Q: What does r2SCAN+U give for niobium vanadium oxide (Nb5V4O12) (Pm)?
A: The mean atomic volume is 11.6 Å^3/atom.

Task: estimate the DFT (r2SCAN) result for strontium chromium phosphide (SrCr2P2) (I4/mmm).
Answer: electronic DOS at the Fermi energy 0.45 per eV per atom

Q: What does DFT (r2SCAN) give for calcium iridium gallium germanide (Ca2Ir4GaGe3) (P-4m2)?
A: The 5d orbital population per Ir atom (occupied states) is 8.2, the normalized first moment of the occupied Ir 5d projected density of states about E_F is -2.98 eV, the 4s orbital population per Ga atom (occupied states) is 1.2, the normalized first moment of the occupied Ga 4s projected density of states about E_F is -7.07 eV, the 4p orbital population per Ga atom (occupied states) is 2.2 and the normalized first moment of the occupied Ga 4p projected density of states about E_F is -4.03 eV.

Task: estimate the hybrid DFT (HSE06) result for C10H15ClN4O2S (P-1).
Answer: theoretical E_g (direct) 2.78 eV and theoretical E_g^SOC 2.72 eV

Q: What does DFT (r2SCAN) give for Zr2PbC (P63/mmc)?
A: The surface energy of the most stable facet and termination is 0.86 J/m² and the work function of the most stable termination of the lowest-energy surface is 4.87 eV.

Task: estimate the r2SCAN+rVV10 result for niobium telluride (NbTe4) (P4/mcc).
Answer: avg. Bader charge (Nb) 1.24 e and avg. Bader charge (Te) -0.31 e

Q: What does HSE03 give for beryllium telluride (BeTe) (P4_2/mnm)?
A: The theoretical E_g^dir is 2.759 eV.
As measured, BeTe (F-43m) has a smallest direct gap of 4.2 eV.

Q: What does DFT (r2SCAN) give for K5GeO3(NH)(NH2) (P-1)?
A: The net magnetic moment μ is 0.00 μB/atom.

Q: What does r2SCAN+U give for lanthanum aluminum titanium oxide (La3Al2TiO9) (C2/m)?
A: The mass density is 6.44 g/cc.

Task: estimate the r2SCAN+rVV10 result for the Pnnm RuAs2(101)/Pnnm OsAs2(101) interface.
Answer: work of separation per unit area 3.43 J/m², shortest distance across the interface 2.47 Å and interfacial dipole energy -0.0728 eV

Task: estimate the DFT (r2SCAN) result for MoSi2-type Ti2Zn.
Answer: mass density 5.542 g/cc, mean nearest-neighbour distance 2.748 Å, lattice parameter a 3.023 Å, c 10.57 Å and average distance from Zn to its 8 nearest neighbors 2.748 Å
Experiment gives it a = 3.036, c = 10.678 Å (C11_b (MoSi2 type)).

Q: What does DFT (r2SCAN) give for the Ag-Au compound Ag5Au (P-62m) (remark: metallic, and in good metals electrons carry most of the heat)?
A: The electronic thermal conductivity from the Wiedemann–Franz law at 300 K is 270 W/m·K, the bulk modulus divided by modulus of rigidity is 3.71, the longitudinal elastic wave velocity (v_l) is 3.57 km/s, the transverse sound velocity is 1.59 km/s, the mean acoustic wave velocity is 1.80 km/s, the θ_D is 207 K and the lower limit of lattice thermal conductivity is 0.56 W/m·K.